| crystal | space group | theory | result |
|---|---|---|---|
| niobium nickel arsenide (NbNi4As2) | P4_2/mnm | r²SCAN | ΔE_hull 24 meV atom⁻¹; cohesive energy 4.74 eV atom⁻¹; Fermi-level density of states 0.74 per eV per atom; bare electronic specific heat coefficient γ 12.25 mJ/(mol K²); calculated density 8.93 g/cm3 |
| palladium platinum antimonide (Pd23Pt6Sb) | I4/mmm | r²SCAN | ΔE_hull 85 meV atom⁻¹; cohesive energy 4.36 eV atom⁻¹; Fermi-level density of states 1.24 per eV per atom; bare electronic specific heat coefficient γ 87.6 mJ/(mol K²); calculated density 13.13 g/cm3; energy of formation including the spin-orbit interaction -0.002 eV atom⁻¹ |
| Mg-Ni-Au compound Mg4NiAu3 | P4/mmm | r²SCAN | ΔE_hull 40 meV atom⁻¹; cohesive energy 3.19 eV atom⁻¹; Fermi-level density of states 0.32 per eV per atom; bare electronic specific heat coefficient γ 6.00 mJ/(mol K²); calculated density 9.36 g/cm3; energy of formation including the spin-orbit interaction -0.477 eV atom⁻¹ |
| Ca-Rh-Pt compound Ca6Rh2Pt | Immm | r²SCAN | ΔE_hull 71 meV atom⁻¹; cohesive energy 3.67 eV atom⁻¹; Fermi-level density of states 0.56 per eV per atom; bare electronic specific heat coefficient γ 11.97 mJ/(mol K²); calculated density 4.52 g/cm3; energy of formation including the spin-orbit interaction -0.426 eV atom⁻¹ |
| CaPt2B2C | I4/mmm | r²SCAN | ΔE_hull 24 meV atom⁻¹; cohesive energy 6.17 eV atom⁻¹; Fermi-level density of states 0.13 per eV per atom; bare electronic specific heat coefficient γ 1.80 mJ/(mol K²); calculated density 9.93 g/cm3; energy of formation including the spin-orbit interaction -0.580 eV atom⁻¹ |
| lanthanum iron ruthenium silicide (La2FeRuSi4) | Amm2 | r²SCAN | ΔE_hull 18 meV atom⁻¹; cohesive energy 5.40 eV atom⁻¹; Fermi-level density of states 0.32 per eV per atom; bare electronic specific heat coefficient γ 6.00 mJ/(mol K²); calculated density 6.04 g/cm3 |
| Ba-Au-Sn compound Ba3Au3Sn | C2/m | r²SCAN | ΔE_hull 74 meV atom⁻¹; cohesive energy 3.55 eV atom⁻¹; Fermi-level density of states 0.52 per eV per atom; bare electronic specific heat coefficient γ 8.54 mJ/(mol K²); calculated density 8.18 g/cm3; energy of formation including the spin-orbit interaction -0.741 eV atom⁻¹ |
| silver ruthenium chloride (Ag3RuCl8) | C222 | r2SCAN+rVV10 | ΔE_hull 18 meV atom⁻¹; cohesive energy 2.92 eV atom⁻¹; Fermi-level density of states 0.40 per eV per atom; bare electronic specific heat coefficient γ 11.4 mJ/(mol K²); calculated density 4.09 g/cm3 |